Calculated properties

diamond cubic silicon, vanadium in an interstitial position | HSE06 | spin magnetic moment in the +2 charge state: 3 μ_B | spin magnetic moment in the +1 charge state: 4 μ_B
Bi2 Hf6 Nb1 in No. 189 | r²SCAN | DOS(EF): 0.78 per eV per atom
Cl6 Cr1 Na1 Pb1 in No. 163 | r²SCAN+U+rVV10 | energy above the convex hull: 49 meV/atom | ρ: 3.61 g/cm^3 | formation energy with SOC: -1.478 eV atom⁻¹
cubic CsH(100)/rhombohedral IrF3(10-11) junction | r²SCAN+rVV10 with HSE06 band edges | barrier height for holes going from CsH to IrF3: 1.01 eV | barrier height for electrons going from IrF3 to CsH: 1.00 eV
O12 Pu3 Rb5 in No. 189 | HSE06 | theoretical energy gap for one spin direction: 3.84 eV
Ca1 Gd2 Po4 in No. 10 | r²SCAN+rVV10 | net magnetic moment μ: 0.00 μB per atom
Al3Be in contact with SiO2 | r²SCAN with HSE06 band edges (remark: a learned potential made the glass; doubtful) | ΦBp: 5.39 eV
Ag2 Ge1 Hg1 Te4 in No. 112 | r²SCAN+rVV10 | E_form: -0.06 eV atom⁻¹
C8 O4 Se2 in No. 29 | rVV10 | lowest q = 0 optical phonon frequency ν_opt (minus sign if imaginary): 20.92 cm^-1
Ir1 S1 Si1 in No. 4 | r²SCAN | Pugh ratio (K/G): 1.59 | longitudinal wave velocity: 6.06 km s⁻¹ | transverse sound velocity: 3.54 km s⁻¹ | mean acoustic wave velocity: 3.93 km s⁻¹ | Debye temperature TD: 466 K | κL,min: 1.2 W/m-K
Sc1 Y2 Zn3 in No. 164 | r²SCAN | yttrium electric field gradient (Vzz): -0.19 ×10²¹ V/m² | asymmetry parameter η of the Y EFG tensor: 0.00 | scandium electric field gradient (Vzz): 0.20 ×10²¹ V/m² | asymmetry parameter η of the Sc EFG tensor: 0.00 | absolute value of the nuclear quadrupole coupling constant of scandium: 1.08 MHz | highest ν_NQR(Sc): 0.231 MHz
Mo3 S4 Se2 Te2 W1 in No. 156, temp. 300 K | r²SCAN+rVV10 (remark: metallic, and in good metals electrons carry most of the heat; the lattice part leaves out scattering by electrons, so may be too high) | κph: 40 W/m-K | lattice thermal conductivity κl in the absence of isotopic disorder: 47 W/m-K | κL at 100 nm grain size: 17 W/m-K | phonon thermal diffusivity: 22 mm²/s | ρc_v: 1.81 MJ/(m³ K) | anharmonic phonon linewidth as a percentage of phonon frequency (weighted by heat capacity): 0.30
B4 Cr1 Mo3 in No. 38 | r²SCAN | mean interband ε″ (800–2500 nm): 53
Hg1 Pm2 Se1 in No. 123 | r²SCAN | Wulff shape elongation: 1.07 | degree of flatness of the equilibrium particle shape: 1 | area-averaged γ of the equilibrium crystal shape (ECS): 0.74 J/m^2 | formation energy at a particle size of 5 nm: -1.102 eV atom⁻¹ | relative area of the {001} form in the equilibrium morphology: 27.3 %
Ta5VW6 in Immm | r²SCAN | ρλ along the worst axis: 8.23 ×10⁻¹⁶ Ω m²
Al1 Ni4 Zn3 in No. 139, at 5 GPa | HSE03 | lowest q = 0 optical phonon frequency ν_opt (minus sign if imaginary): 165.8 cm^-1
Cs3 O2 Pt1 in No. 58 | r²SCAN+rVV10 | average spin moment per Pt atom including induced moments: 1 μ_B
Al1 O8 Sn6 in No. 216, (3 3 1) face | r²SCAN (remark: perhaps lowered by a distortion) | surface formation energy: 0.50 J/m^2
KPr2TaO6 in C2/m | r²SCAN (remark: 4f levels left out) | energy above the convex hull: 0.0 meV/atom | ρ: 6.42 g/cm^3 | formation energy with SOC: -3.268 eV atom⁻¹
CsBCl3 in Pnnm | HSE06 | theoretical Eg (direct): 6.27 eV | theoretical band-gap energy (incl. SOC): 6.19 eV
a-Fe–Co–B (68 at.% Fe, 11 at.% Co and 21 at.% B) | r²SCAN (remark: a learned potential made the glass) | harmonic lattice specific heat CV at 100 K: 0.228 kJ/(kg K) | harmonic lattice specific heat CV at 150 K: 0.329 kJ/(kg K) | harmonic lattice specific heat CV at 200 K: 0.391 kJ/(kg K) | harmonic lattice specific heat CV at 250 K: 0.430 kJ/(kg K) | harmonic lattice specific heat CV at 300 K: 0.456 kJ/(kg K) | harmonic lattice specific heat CV at 400 K: 0.486 kJ/(kg K)
Ca5 In6 Mg1 in No. 71, (1 0 0) face, outermost layer Ca5 In6 Mg1, subsurface Ca5 In6 Mg1 | r²SCAN | E_vac − EF: 3.48 eV
CrMoSi4C6 in P3m1 | TM | net magnetic moment μ: 0.17 μB per atom
BiMnVO5 in P-1, double counting: following, bands: pbesol, kelvin: 600 | PBEsol+DMFT at 600 K with no U on the anions | magnetic-ion character at the poorer band edge in DMFT, set to 0 if gapless or if a wide band determines the gap: 2 %
cubic BP(111)B/hexagonal BN(0001) junction | r²SCAN+rVV10 with HSE06 band edges | barrier height for holes going from BP to BN: 1.02 eV | barrier height for electrons going from BN to BP: -2.55 eV
calcium fluoride (CaF2) in No. 62, Cu in an interstitial position, at the chemical potential limit most favorable to the defect | r²SCAN with HSE06 band edges (remark: further charges may be stable) | defect formation energy at mid-gap: 4.11 eV
Bi2InS4F in C2/m | r²SCAN (remark: elastically unstable) | C11: 63.6 GPa | C12: 28.9 GPa | C13: 27.8 GPa | C22: 109 GPa | C23: 33.0 GPa | C33: 63.3 GPa
Al1 Ca2 Pt3 in No. 166 | r²SCAN | volume-normalised absorption cross-section of a small spherical particle in water over 400–700 nm: 23 μm²/μm³ | volume-normalised absorption cross-section of a small spherical particle in water over 700–1350 nm: 3.9 μm²/μm³
Mn1 Pt2 Ta1 in No. 139, (1 0 0) face, 5.8 Å thick film | PBEsol+DMFT | largest persistent d-electron local moment in the paramagnet: 3.943 μ_B | largest instantaneous d-electron local moment: 4.026 μ_B
Co5 Fe1 Pt12 in No. 65 | r²SCAN + SOC | μ₀M_spin: 0.80 T
Al12 Nb1 in No. 204 | r²SCAN | B0: 82 GPa
As2 Na6 O12 Rb3 Sb1 in No. 23 | r²SCAN | E_form: -1.86 eV atom⁻¹